Ga2Te2Se [I41md] by WC => unit-cell volume 680.3 Å³, number of atoms in the cell 20
Li3AsSSe3 [Cm] by r²SCAN => unit-cell volume 366.2 Å³, number of atoms in the cell 16
TiMoCN [#157] by PET-OMAD-S (machine-learned potential) => unit-cell volume 127.4 Å³, number of atoms in the cell 12
kyawthuite (BiSbO4) [C2/c] by HSE => volume of the unit cell 317.5 Å³, number of formula units Z 4
Hg3RbNa2BiAs [P3m1] by WC => unit cell volume 226.1 Å³, number of atoms in the cell 8
In2Sb2S [#166] by rev-vdW-DF2 => unit cell volume (hexagonal axes, Z = 3) 550.5 Å³
Cu3FeS4 [P-43m] by r²SCAN => cell volume 151.2 Å³, number of formula units Z 1
Sc6YInAl4N12 [Cm] by PET-OMAD-S+D3(BJ) (machine-learned potential) => unit cell volume 621.3 Å³, number of formula units Z 2, volume per atom 12.94 Å³